Calculated properties

When IrMnBaP$_{2}$ (space group I$\bar{4}$m2, no. 119) is calculated with r2SCAN + SOC, the magnetocrystalline anisotropy energy per unit volume is -9.27 MJ/m³ and the magnetocrystalline energy is -5.8 meV per magnetic atom.
We ran r²SCAN on ZrSc$_{3}$O$_{6}$(30$\bar{1}$) (space group P2$_{1}$/m, no. 11) (outermost layer O, subsurface 2 O, O and 2 O) and found that its O surface-atom displacement along the outward normal, referenced to the slab center is -0.27 Å.
When Cs2B12Br12 (space group R-3) is calculated with r2SCAN+rVV10, the average Bader charge of Cs is 0.87 e, the average Bader charge of B is 0.46 e and the average Bader charge of Br is -0.60 e.
We ran r2SCAN with HSE06 band edges on a Gd$_\text{Cu}$ center in chalcopyrite copper aluminium disulphide (space group I$\bar{4}$2d, no. 122) (remark: 4f levels left out) and found that its trap level E$_{t}$ − E$_{v}$ (−/0) is 2.84 eV and its trap level E$_{t}$ − E$_{v}$ (2−/−) is 3.09 eV.